First-principles data

PET-OMat-S (machine-learned potential) gives Rb2CuBrCl2I (Amm2) (remark: not the ground state) a unit cell volume of 525.7 Å³ and a number of atoms in the cell of 14.

MACE-MPA-0 (machine-learned potential) predicts that Ge2STe (Pmc21) (remark: doubtful: it relaxed to a cell whose proportions differ from the given one's by over 8%) has a unit cell volume of 253.6 Å³ and a number of formula units Z of 2.

r²SCAN+rVV10 gives Na5OsO6 (C2/m) a unit cell volume of 278.9 Å³, a number of atoms in the cell of 24 and a volume per atom of 11.62 Å³.

r²SCANh predicts that Ca7Ta16TeO48 (I-42m) has a unit cell volume of 1862 Å³ and a number of formula units Z of 2.

PBEsol+D3 gives H5AsCl2 (Imm2) a unit cell volume of 277.8 Å³ and a number of atoms in the cell of 16.

r²SCAN+rVV10 predicts that SrRh2SiAs (I4mm) has a unit cell volume (10 atoms) of 181.7 Å³ and a volume per atom of 18.17 Å³.

r²SCAN+rVV10 gives Cs2U2NpSe6 (C2/m) a unit cell volume of 794.4 Å³ and a number of formula units Z of 2.

r²SCAN+U gives LiTiVO4 (Imma) a unit cell volume of 293.4 Å³ and a number of atoms in the cell of 28.

DFT (PBEsol) predicts that Sn2GeTe3 (C2/c) has a unit cell volume (24 atoms) of 699.1 Å³ and a volume per atom of 29.13 Å³.

r²SCAN+U gives NaNiBO3 (P213) a unit cell volume (Z = 4) of 267.8 Å³.

DFT (r2SCAN) predicts that MnPd2Cd (I4/mmm) has a unit cell volume (Z = 2) of 127.1 Å³.

DFT (r2SCAN) predicts that Mg4NiBi (C2/c) has a unit cell volume (Z = 4) of 535.7 Å³ and a volume per atom of 22.32 Å³.

DFT (r2SCAN) gives YCuGa2Al4 (P4/mmm) a unit cell volume (8 atoms) of 141.3 Å³.

MACE-MPA-0+D3(BJ) (machine-learned potential) predicts that SbTaO4 (Cmmm) has a unit cell volume (12 atoms) of 166.1 Å³.

DFT (r2SCAN) predicts that Ti4In (Immm) has a unit cell volume (Z = 2) of 180.7 Å³.

r²SCAN+rVV10 predicts that MnPSe4 (P-1) has a unit cell volume (6 atoms) of 127.7 Å³.

SevenNet-l3i5 (machine-learned potential) predicts that cubic perovskite caesium lead bromide has a unit cell volume (5 atoms) of 217.3 Å³ and a volume per atom of 43.45 Å³.

rVV10 gives Rb4Ge(P2S6)2 (C2/c) a unit cell volume (84 atoms) of 2263 Å³.

PET-OMat-S (machine-learned potential) gives reidite (ZrSiO4) (I41/a) a unit cell volume (Z = 4) of 241.7 Å³ and a volume per atom of 10.07 Å³.

DFT (r2SCAN) predicts that MoIr2 (Cmcm) has a unit cell volume (12 atoms) of 174.1 Å³ and a volume per atom of 14.51 Å³.

DFT (r2SCAN) predicts that La2Rh3Si5 (Ibam) has a unit cell volume of 700.0 Å³ and a number of formula units Z of 4.

Stillinger-Weber (force field) gives ordered Cd0.5Hg0.5Te (P3m1) a unit cell volume of 135.4 Å³, a number of atoms in the cell of 4 and a volume per atom of 33.84 Å³.

DFT (r2SCAN) predicts that Y2Hf2Ir3 (R-3m) has a unit cell volume (hexagonal axes) of 439.3 Å³ and a number of formula units Z of 3.

DFT (PBEsol) predicts that V6Cr3Mo (Amm2) has a unit cell volume of 251.0 Å³, a number of formula units Z of 2 and a volume per atom of 12.55 Å³.